Task: estimate the r²SCAN result for HfNb2Ge in No. 63 (remark: metallic, and in good metals electrons carry most of the heat).
Answer: B/G ratio 2.53, longitudinal wave velocity 4.98 km/s, shear wave velocity 2.53 km/s, Debye velocity 2.84 km/s, characteristic Debye temperature Θ 321 K and minimum lattice contribution to the thermal conductivity 0.81 W/(m·K)

Q: What does HSE give for YCu2O4(110) surface in No. 88 (O termination above Y, from the bulk band edges)?
A: The valence band maximum below the vacuum level is 6.24 eV.